We ran DFT (r2SCAN) on trigonal Y2CuIn3 (#156) (remark: metallic, and in good metals electrons carry most of the heat) and found that its bulk-to-shear modulus ratio is 1.51, its longitudinal wave velocity is 4.37 km s⁻¹, its transverse sound velocity is 2.59 km s⁻¹, its average sound velocity is 2.87 km s⁻¹, its Debye temperature θD is 297 K and its lower limit of lattice thermal conductivity is 0.64 W/mK.
We ran DFT (r2SCAN) on orthorhombic Mg3CrN4 (#31) and found that its bulk-to-shear modulus ratio is 2.25, its longitudinal wave velocity is 8.27 km s⁻¹, its transverse sound velocity is 4.37 km s⁻¹, its average sound velocity is 4.88 km s⁻¹, its Debye temperature θD is 635 K and its lower limit of lattice thermal conductivity is 1.8 W/mK.
We ran DFT (r2SCAN) on monoclinic SrSiS3 (#12) and found that its bulk-to-shear modulus ratio is 2.03, its longitudinal wave velocity is 4.57 km s⁻¹, its transverse sound velocity is 2.49 km s⁻¹, its average sound velocity is 2.78 km s⁻¹, its Debye temperature θD is 288 K and its lower limit of lattice thermal conductivity is 0.64 W/mK.
When orthorhombic BaAuSF (#67) is calculated with DFT (r2SCAN), the bulk-to-shear modulus ratio is 2.66, the longitudinal wave velocity is 3.32 km s⁻¹, the transverse sound velocity is 1.66 km s⁻¹, the average sound velocity is 1.87 km s⁻¹, the Debye temperature θD is 197 K and the lower limit of lattice thermal conductivity is 0.47 W/mK.
We ran DFT (r2SCAN) on orthorhombic SrMg7Al5 (#44) (remark: metallic, and in good metals electrons carry most of the heat) and found that its bulk-to-shear modulus ratio is 1.58, its longitudinal wave velocity is 6.28 km s⁻¹, its transverse sound velocity is 3.68 km s⁻¹, its average sound velocity is 4.08 km s⁻¹, its Debye temperature θD is 437 K and its lower limit of lattice thermal conductivity is 0.99 W/mK.
When hexagonal HfTiP2 (#186) is calculated with DFT (r2SCAN) (remark: metallic, and in good metals electrons carry most of the heat), the bulk-to-shear modulus ratio is 1.52, the longitudinal wave velocity is 6.19 km s⁻¹, the transverse sound velocity is 3.66 km s⁻¹, the average sound velocity is 4.06 km s⁻¹, the Debye temperature θD is 472 K and the lower limit of lattice thermal conductivity is 1.1 W/mK.
We ran DFT (r2SCAN) on rhombohedral GaTi3VSe8 (#160) and found that its bulk-to-shear modulus ratio is 1.65, its longitudinal wave velocity is 4.47 km s⁻¹, its transverse sound velocity is 2.59 km s⁻¹, its average sound velocity is 2.87 km s⁻¹, its Debye temperature θD is 305 K and its lower limit of lattice thermal conductivity is 0.69 W/mK.
We ran DFT (r2SCAN) on tetragonal Ca2NiPdN (#123) (remark: metallic, and in good metals electrons carry most of the heat) and found that its bulk-to-shear modulus ratio is 1.89, its longitudinal wave velocity is 5.48 km s⁻¹, its transverse sound velocity is 3.05 km s⁻¹, its average sound velocity is 3.40 km s⁻¹, its Debye temperature θD is 390 K and its lower limit of lattice thermal conductivity is 0.96 W/mK.
When tetragonal Ti2IrPt (#123) is calculated with DFT (r2SCAN) (remark: metallic, and in good metals electrons carry most of the heat), the bulk-to-shear modulus ratio is 2.46, the longitudinal wave velocity is 5.12 km s⁻¹, the transverse sound velocity is 2.63 km s⁻¹, the average sound velocity is 2.94 km s⁻¹, the Debye temperature θD is 354 K and the lower limit of lattice thermal conductivity is 0.94 W/mK.
When TbFe6Ga6 (Immm) is calculated with DFT (r2SCAN) (remark: metallic, and in good metals electrons carry most of the heat), the bulk-to-shear modulus ratio is 1.74, the longitudinal wave velocity is 5.19 km s⁻¹, the transverse sound velocity is 2.96 km s⁻¹, the average sound velocity is 3.29 km s⁻¹, the Debye temperature θD is 404 K and the lower limit of lattice thermal conductivity is 1.1 W/mK.
We ran DFT (r2SCAN) on trigonal Fe7Co2 (#164) (remark: metallic, and in good metals electrons carry most of the heat) and found that its bulk-to-shear modulus ratio is 1.96, its longitudinal wave velocity is 6.33 km s⁻¹, its transverse sound velocity is 3.49 km s⁻¹, its average sound velocity is 3.89 km s⁻¹, its Debye temperature θD is 513 K and its lower limit of lattice thermal conductivity is 1.5 W/mK.
We ran DFT (r2SCAN) on hexagonal Sr5Ga2Al3Sn (#187) (remark: metallic, and in good metals electrons carry most of the heat) and found that its bulk-to-shear modulus ratio is 1.51, its longitudinal wave velocity is 4.26 km s⁻¹, its transverse sound velocity is 2.53 km s⁻¹, its average sound velocity is 2.80 km s⁻¹, its Debye temperature θD is 274 K and its lower limit of lattice thermal conductivity is 0.56 W/mK.